When the (21-1) surface of GeSi15 in P-1 (ending in GeSi15 over GeSi15, from the bulk band edges) is calculated with HSE06, the surface EA is 4.17 eV.

We ran HSE06 on the (110) facet of rock-salt PbPo (top layer a half-occupied layer of PbPo, then PbPo, from the bulk band edges) and found that its surface EA is 4.08 eV.

When the (100) facet of BaCuPS<sub>4</sub> in I-4 (13.5 Å film) is calculated with HISS, the surface EA is 2.16 eV.

We ran PBEsol on the (100) facet of ordered Hg<sub>0.75</sub>Zn<sub>0.25</sub>Se in I-42m (9.0 Å film) and found that its surface EA is 5.07 eV.

When the (01-18) facet of ordered Hg<sub>0.5</sub>Cd<sub>0.5</sub>Te in R3m (top layer HgTe (out of HgCdTe<sub>2</sub>), then HgCdTe<sub>2</sub>, from the bulk band edges) is calculated with HSE06, the surface EA is 4.97 eV.

When the (100) surface of SrY2O4 in Pnma (ending in half a plane of Sr over O, O, Y2O, O, O, Y2O, O, O, 2 Sr and O, from the bulk band edges) is calculated with HSE06, the surface EA is -0.45 eV.

We ran HSE06 on the (010) facet of K<sub>4</sub>MgW<sub>3</sub>O<sub>12</sub> in P-1 (top layer O, then K, from the bulk band edges) and found that its surface EA is 0.56 eV.

When the (10-10) surface of AgF in P63/mmc (ending in half a plane of F over Ag, from the bulk band edges) is calculated with HSE06, the surface EA is 5.69 eV.

We ran HSE06 on the (211) surface of Mg3BN3 in P4/mmm (ending in half a plane of Mg over Mg and N, from the bulk band edges) and found that its surface EA is 2.43 eV.

When the (110) facet of GdY<sub>15</sub>O<sub>24</sub> in C2 (top layer YO<sub>2</sub>, then O, from the bulk band edges) is calculated with r2SCAN, the surface EA is 0.65 eV.

When the (110) facet of Ca<sub>5</sub>As<sub>4</sub>P<sub>4</sub> in C2/m (top layer P, then As, from the bulk band edges) is calculated with r2SCAN, the surface EA is 3.52 eV.

We ran HSE06 on the (101) facet of ordered Sr<sub>0.5</sub>Ca<sub>0.5</sub>MoO<sub>4</sub> in I-4m2 (top layer Ca, then 2 O, from the bulk band edges) and found that its surface EA is 2.13 eV.

When the (100) surface of Li2Mn(SO4)2 in P21/c (ending in O (out of SO) over S (out of SO) and O, from the bulk band edges) is calculated with r2SCAN+U, the surface EA is 3.66 eV.

When the (11-20) surface of CsLi2BiBr6 in R-3 (6.9 Å film) is calculated with HISS, the surface EA is 3.35 eV.

We ran r2SCAN+D3(BJ) on an ultrathin sheet of WMo<sub>2</sub>Se<sub>4</sub>Te<sub>2</sub> in Cm (1 layer) (remark: doubtful) and found that its surface EA is 4.13 eV.

We ran HSE06 on the (110) facet of AgAlGeO<sub>4</sub> in I-4 (top layer O, then AgAl, from the bulk band edges) and found that its surface EA is 4.69 eV.

When an ultrathin sheet of Hf<sub>3</sub>S<sub>3</sub>Se<sub>2</sub>Te is calculated with HSEsol (remark: doubtful), the EA is 4.82 eV.

We ran LDA on a neutral Se vacancy (next to 1 Sn and 2 Ti) in a sheet of ZrTi2SnSe8 (24-atom cell) (remark: doubtful) and found that its EA is 5.58 eV.

We ran r2SCAN on the (001) facet of KNd<sub>2</sub>CuS<sub>4</sub> in Cmcm (top layer KCuS, then S, from the bulk band edges) (remark: 4f levels left out) and found that its surface EA is 3.59 eV.

We ran HSE06 on the (001) surface of orthorhombic CsMnO4 in Pnma (4.0 Å film) and found that its surface EA is 4.48 eV.

We ran HSE06 on the (001) facet of BiCuO<sub>3</sub> in Pnma (top layer a half-occupied layer of Bi<sub>2</sub>Cu<sub>2</sub>, then O, 2 O, 2 O, O, Bi<sub>2</sub>Cu<sub>2</sub> and O, from the bulk band edges) and found that its surface EA is 5.05 eV.

When the (010) facet of ordered Cd<sub>0.2</sub>Zn<sub>0.8</sub>S<sub>0.6</sub>Te<sub>0.4</sub> in Imm2 (6.1 Å film) is calculated with PBEsol, the surface EA is 3.93 eV.

We ran HSE06 on the (110) facet of V<sub>4</sub>Co<sub>5</sub>Sb<sub>5</sub> in I-4 (top layer Co, then VSb, from the bulk band edges) and found that its surface EA is 3.63 eV.

We ran r2SCAN on the (11-20) face of ZnCuYAs2 in P3m1, trigonal (ZnCuYAs2 termination above ZnCuYAs2, from the bulk band edges) and found that its surface EA is 3.61 eV.

We ran HSE06 on the (110) facet of Sr<sub>2</sub>PtH<sub>6</sub> in Cmce (10.3 Å film) and found that its surface EA is 1.60 eV.

When the (101) facet of stannite Cu<sub>2</sub>CdGeSe<sub>4</sub> (top layer a half-occupied layer of Cd, then Se, from the bulk band edges) is calculated with r2SCAN, the surface EA is 4.73 eV.

We ran r2SCAN on the (100) surface of Ga4As3P in P-43m (ending in half a plane of As over 2 Ga, from the bulk band edges) and found that its surface EA is 3.99 eV.

When the (100) surface of SrSiO3 in P-1 (ending in O over O and Sr, from the bulk band edges) is calculated with HSE06, the surface EA is 1.73 eV.

When the (310) surface of Na3SbO3 in I-43m (ending in Na (out of NaO) over Na (out of NaO), O (out of NaO), O (out of NaO), half a plane of Na2O2, Sb (out of NaSb), Na (out of NaO), O (out of NaO) and Sb, from the bulk band edges) is calculated with HSE06, the surface EA is 0.50 eV.

We ran HSE06 on the (110) facet of zinc-blende AlP (top layer AlP, then AlP, from the bulk band edges) and found that its surface EA is 3.91 eV.

We ran HSE06 on the (20-1) surface of Sr2Cu(PO4)2 in C2/m (ending in Sr over O, from the bulk band edges) and found that its surface EA is 1.87 eV.

We ran HSE06 on the (100) facet of ordered MgSe<sub>0.75</sub>S<sub>0.25</sub> in Pmn2<sub>1</sub> (top layer Mg<sub>2</sub>Se<sub>2</sub>, then Mg<sub>2</sub>SeS, from the bulk band edges) and found that its surface EA is 3.13 eV.